Calculated properties

When β-(Al0.375Ga0.625)2O3/β-(Al0.125Ga0.875)2O3 on a (−201) β-Ga2O3 substrate is calculated with a dielectric-dependent hybrid+SOC, the conduction band offset (β-(Al0.125Ga0.875)2O3 relative to β-(Al0.375Ga0.625)2O3) is -0.402 eV, the calculated energy gap of β-(Al0.375Ga0.625)2O3 is 5.731 eV and the calculated energy gap of β-(Al0.125Ga0.875)2O3 is 5.247 eV.
We ran HSE06+SOC on AlAsP (P fraction 0.375)/AlAs on a (110) GaAs substrate and found that its conduction band offset (AlAs relative to AlAs0.625P0.375) is 0.118 eV, its valence band offset (AlAs0.625P0.375 relative to AlAs) is -0.135 eV, its calculated energy gap of AlAs0.625P0.375 is 1.986 eV and its calculated energy gap of AlAs is 1.969 eV.
We ran HSE06+SOC on InAlAs (In fraction 0.3125)/InAlAs (In fraction 0.125) on a (001) GaAs0.75Sb0.25 substrate and found that its conduction band offset (In0.125Al0.875As relative to In0.3125Al0.6875As) is -0.131 eV, its valence band offset (In0.3125Al0.6875As relative to In0.125Al0.875As) is 0.107 eV, its calculated energy gap of In0.3125Al0.6875As is 1.900 eV and its calculated energy gap of In0.125Al0.875As is 1.875 eV.
We ran HSE06+SOC on HgZnTe (Hg fraction 0.5)/InAlSb (In fraction 0.4375) on a (110) Hg0.5Zn0.5Te substrate (remark: this method failed a lab check: barrier for electrons) and found that its conduction band offset (In0.4375Al0.5625Sb relative to Hg0.5Zn0.5Te) is 0.640 eV.
When InGaAs (In fraction 0.75)/In0.125Al0.875As0.5625Sb0.4375 on a (001) Al0.5Ga0.5Sb substrate is calculated with HSE06+SOC, the conduction band offset (In0.125Al0.875As0.5625Sb0.4375 relative to In0.75Ga0.25As) is 1.088 eV, the valence band offset (In0.75Ga0.25As relative to In0.125Al0.875As0.5625Sb0.4375) is 0.052 eV, the calculated energy gap of In0.75Ga0.25As is 0.139 eV and the calculated energy gap of In0.125Al0.875As0.5625Sb0.4375 is 1.279 eV.
When β-Al0.25Ga1.75O3/β-Al0.75In0.5Ga0.75O3 on β-Al0.75In0.5Ga0.75O3(001) is calculated with a dielectric-dependent hybrid+SOC, the conduction band offset (β-Al0.75In0.5Ga0.75O3 relative to β-Al0.25Ga1.75O3) is -0.0204 eV, the calculated energy gap of β-Al0.25Ga1.75O3 is 4.95 eV and the calculated energy gap of β-Al0.75In0.5Ga0.75O3 is 4.94 eV.
We ran HSE06+SOC on In0.3125Al0.375Ga0.3125N/AlGaN (Al fraction 0.875) on a (0001) Al0.0625Ga0.9375N substrate and found that its conduction band offset (Al0.875Ga0.125N relative to In0.3125Al0.375Ga0.3125N) is 1.56 eV, its calculated energy gap of In0.3125Al0.375Ga0.3125N is 2.67 eV and its calculated energy gap of Al0.875Ga0.125N is 4.83 eV.
We ran HSE06+SOC on CdSe/HgZnTe (Hg fraction 0.0625) on a (001) ZnTe substrate and found that its conduction band offset (Hg0.0625Zn0.9375Te relative to CdSe) is 1.22 eV, its valence band offset (CdSe relative to Hg0.0625Zn0.9375Te) is -0.824 eV, its calculated energy gap of CdSe is 1.38 eV and its calculated energy gap of Hg0.0625Zn0.9375Te is 1.77 eV.
We ran HSE06+SOC on In0.375Ga0.625As0.8125Sb0.1875/In0.125Al0.625Ga0.25As0.5Sb0.5 on a (001) InP substrate and found that its conduction band offset (In0.125Al0.625Ga0.25As0.5Sb0.5 relative to In0.375Ga0.625As0.8125Sb0.1875) is 0.934 eV, its valence band offset (In0.375Ga0.625As0.8125Sb0.1875 relative to In0.125Al0.625Ga0.25As0.5Sb0.5) is 0.0853 eV, its calculated energy gap of In0.375Ga0.625As0.8125Sb0.1875 is 0.505 eV and its calculated energy gap of In0.125Al0.625Ga0.25As0.5Sb0.5 is 1.52 eV.
When ZnTe/CdS0.25Se0.6875Te0.0625 on ZnTe(001) is calculated with HSE06+SOC, the conduction band offset (CdS0.25Se0.6875Te0.0625 relative to ZnTe) is -1.350 eV, the valence band offset (ZnTe relative to CdS0.25Se0.6875Te0.0625) is 0.752 eV, the calculated energy gap of ZnTe is 1.989 eV and the calculated energy gap of CdS0.25Se0.6875Te0.0625 is 1.391 eV.
We ran HSE06+SOC on CdSTe (Te fraction 0.1875)/Zn0.25Cd0.75S0.375Se0.625 on a (001) ZnTe substrate and found that its conduction band offset (Zn0.25Cd0.75S0.375Se0.625 relative to CdS0.8125Te0.1875) is 0.009 eV, its valence band offset (CdS0.8125Te0.1875 relative to Zn0.25Cd0.75S0.375Se0.625) is 0.111 eV, its calculated energy gap of CdS0.8125Te0.1875 is 1.494 eV and its calculated energy gap of Zn0.25Cd0.75S0.375Se0.625 is 1.614 eV.
When β-Al1.25In0.25Ga0.5O3/β-Ga2O3 on a (001) β-Ga2O3 substrate is calculated with a dielectric-dependent hybrid+SOC, the conduction band offset (β-Ga2O3 relative to β-Al1.25In0.25Ga0.5O3) is -0.651 eV, the calculated energy gap of β-Al1.25In0.25Ga0.5O3 is 5.923 eV and the calculated energy gap of β-Ga2O3 is 5.041 eV.